When AgMgBr4 in P-1 is calculated with r²SCAN+rVV10, the hole density of states mass is 5.3 m_e, the effective density of valence states at 300 K is 3e+20 per cm³ and the distance to the next valence band of its spin is 0.02 eV.
We ran r²SCAN+U+rVV10 on C4H14N2O10Te2V2 in P21/c and found that its hole density of states mass is 4.7 m_e, its effective density of valence states at 300 K is 2.6e+20 per cm³ and its distance to the next valence band is 0.02 eV.
When MnGeI4 in C2/m is calculated with r²SCAN+U+rVV10, the hole density of states mass is 1.5 m_e, the effective density of valence states at 300 K is 4.5e+19 per cm³ and the distance to the next valence band of its spin is 0.24 eV.
We ran r²SCAN+U+rVV10 on PuVCl5 in P21/m and found that its hole density of states mass is 8.0 m_e, its effective density of valence states at 300 K is 5.6e+20 per cm³ and its distance to the next valence band of its spin is 0.00 eV.
We ran r²SCAN+rVV10 on TiGeSe3 in P-1 and found that its hole density of states mass is 2.4 m_e, its effective density of valence states at 300 K is 9.1e+19 per cm³ and its distance to the next valence band of its spin is 0.04 eV.
When TaWSe$_{4}$ in Pm is calculated with r²SCAN+rVV10, the hole density of states mass is 4.6 m_e, the effective density of valence states at 300 K is 2.5e+20 per cm³ and the distance to the next valence band of its spin is 0.22 eV.
When Pb$_{2}$MnBr$_{6}$ in C2/m is calculated with r²SCAN+U+rVV10, the hole density of states mass is 7.0 m_e, the effective density of valence states at 300 K is 4.6e+20 per cm³ and the distance to the next valence band of its spin is 0.00 eV.
We ran r²SCAN+rVV10 on Sm$_{2}$(C$_{4}$O$_{4}$)$_{3}$·4H$_{2}$O in P2$_{1}$/c and found that its hole density of states mass is 11 m_e, its effective density of valence states at 300 K is 8.7e+20 per cm³ and its distance to the next valence band is 0.00 eV.
When ZnPSeS$_{2}$ in C2/m is calculated with r²SCAN+rVV10, the hole density of states mass is 1.7 m_e, the effective density of valence states at 300 K is 5.8e+19 per cm³ and the distance to the next valence band is 0.28 eV.
When Pd$_{2}$Se$_{3}$ in Pmmn is calculated with r²SCAN+rVV10, the hole density of states mass is 1.4 m_e, the effective density of valence states at 300 K is 4.4e+19 per cm³ and the distance to the next valence band is 0.46 eV.
We ran r²SCAN+U+rVV10 on NiCo5O12 in P-1 and found that its hole density of states mass is 5.1 m_e, its effective density of valence states at 300 K is 2.9e+20 per cm³ and its distance to the next valence band of its spin is 0.01 eV.
When DyBr3 in C2/m is calculated with r²SCAN+rVV10, the hole density of states mass is 2.8 m_e, the effective density of valence states at 300 K is 1.2e+20 per cm³ and the distance to the next valence band is 0.13 eV.
When SnTeS$_{4}$ in C2/m is calculated with r²SCAN+rVV10, the hole density of states mass is 1.2 m_e, the effective density of valence states at 300 K is 3.3e+19 per cm³ and the distance to the next valence band is 0.91 eV.